Calculated properties

According to r2SCAN+D3, amorphous Sb25Si11Ge8Te56 (remark: a learned potential made the glass) has a calculated gap without tail states of 1.069 eV.
According to HSE06, Ge₁₈Si₁₀Se₅₁.₁S₂₀.₉ glass (remark: a learned potential made the glass) has a calculated gap without tail states of 2.617 eV.